Simulation summary

| formula | symmetry | system | theory | result |
|---|---|---|---|---|
| Ga2S3 (gallium(III) sulfide) | R-3c | at the lattice parameters of In2S3 | PBEsol | density of states within about 0.2 eV of the Fermi level 0.171 states/eV per atom |
| Mo-terminated Mo3Si (001) with an AgMg (110) overlayer | - | - | r²SCAN+rVV10 | work of separation 2.58 J/m²; work of adhesion (at most twice the metal's surface energy) 2.18 J/m²; contact angle 0 degrees; spacing 1.43 Å |
| Hf3Zn3N | Fd-3m | (100) surface, ending in half a plane of Hf over Hf | r²SCAN | work function 3.54 eV |
| CdSn2Sb2 | R-3m | - | r²SCAN+rVV10 | ratio of the second-greatest to the greatest of the three principal plasma energies 1; share of sunlight that a flat surface absorbs 26 %; transmittance of daylight through a film 10 nm thick 11 %; plasmonic quality −ε1/ε2 at 633 nm 0.64; reflectance at 633 nm 76 %; contrast of the reflectance between polarisations at 633 nm 0 points |